Calculated properties

| Compound | Symmetry | Method | Result |
|---|---|---|---|
| Ti<sub>3</sub>VSi<sub>8</sub> | Pmm2 | RPBE | unit-cell volume 171.8 Å³; number of atoms in the cell 12 |
| β-Sn | - | GFN1-xTB (tight binding) | unit-cell volume (4 atoms) 88.93 Å³; volume per atom 22.23 Å³ |
| NiCu<sub>5</sub>Co<sub>4</sub> | P2/m | PET-OMat-S (machine-learned potential) | unit-cell volume (10 atoms) 113.6 Å³ |
| cinnabar-type HgSe | P3<sub>1</sub>21 | r2SCAN | unit-cell volume 167.0 Å³; number of atoms in the cell 6; volume per atom 27.84 Å³ |
| Ti<sub>2</sub>MgCON | P4/nmm | r2SCAN | unit-cell volume (12 atoms) 116.6 Å³ |
| Bi<sub>2</sub>GeO<sub>5</sub> | Cmc2<sub>1</sub> | r2SCAN | unit-cell volume 469.0 Å³; number of atoms in the cell 32 |
| YbZnSn | P63mc | r2SCAN | unit-cell volume 136.5 Å³; number of atoms in the cell 6; volume per atom 22.75 Å³ |
| Hg<sub>3</sub>SSe<sub>2</sub> | Imm2 | r2SCAN | unit-cell volume (12 atoms) 340.0 Å³; volume per atom 28.33 Å³ |
| IrMoGe | Imma | BEEF-vdW | unit-cell volume 183.0 Å³; number of atoms in the cell 12 |
| HgPbBr<sub>2</sub>I<sub>2</sub> | C2/m | r²SCAN+rVV10 | unit-cell volume (12 atoms) 429.4 Å³ |
| Li2LuCuCl6 | P-31c | r2SCAN | unit-cell volume (Z = 2) 421.0 Å³; volume per atom 21.05 Å³ |
| NiRhMo<sub>2</sub> | I4/mmm | MACE-MPA-0 (machine-learned potential) | unit-cell volume 112.7 Å³; number of formula units Z 2; volume per atom 14.09 Å³ |
| Ga<sub>3</sub>Co<sub>4</sub>V | I4/mmm | MACE-MPA-0 (machine-learned potential) | unit-cell volume 191.6 Å³; number of atoms in the cell 16 |
| (NH<sub>4</sub>)<sub>2</sub>Zn(H<sub>2</sub>P<sub>2</sub>O<sub>7</sub>)<sub>2</sub>·2H<sub>2</sub>O | P-1 | r²SCAN+rVV10 | unit-cell volume (Z = 1) 354.1 Å³ |
| Al<sub>2</sub>S<sub>3</sub> | I4<sub>1</sub>md | PET-OMAD-S (machine-learned potential) | unit-cell volume 472.3 Å³; number of formula units Z 4 |
| rock salt PbTe | - | PBEsol | unit-cell volume 266.4 Å³; number of formula units Z 4 |